Heusler Co2FeGe (Fm-3m) | DFT (r2SCAN) | magnetic moment 6.0 μB per formula unit
TlBiO2Cl2 (Pmma, no. 51) | optB86b-vdW | magnetic moment 0.00 μB per formula unit
MgFeO2 (P4/mmm, no. 123) | DFT (r2SCAN) (remark: another spin order may be lower) | magnetic moment 4.0 μB per formula unit
KGdCuS3 (Cmcm, no. 63) | DFT (r2SCAN) | magnetic moment 0.00 μB per formula unit
InSbO3 (P21/c) | r2SCAN+rVV10 | magnetic moment 0.00 μB per formula unit
EuPtAl2 (Cmcm, no. 63) | DFT (r2SCAN) (remark: other calculations of this phase find no net moment) | magnetic moment 7.14 μB per formula unit
Rh2HfSi (Fm-3m) | DFT (r2SCAN) | magnetic moment 0.00 μB per formula unit
Ir3Cu (P4/mmm, no. 123) | DFT (r2SCAN) | magnetic moment 0.00 μB per formula unit
MnPtPuO6 (C2/c) | r2SCAN+U | magnetic moment 7.00 μB per formula unit
MnO (C2/m, no. 12) | DFT (PBE) (remark: other calculations of this phase find no net moment) | magnetic moment 3.60 μB per formula unit
Mg4Cu (I4/m, no. 87) | DFT (r2SCAN) | magnetic moment 0.00 μB per formula unit
Hf2VC3 (Immm, no. 71) | DFT (r2SCAN) | magnetic moment 0.00 μB per formula unit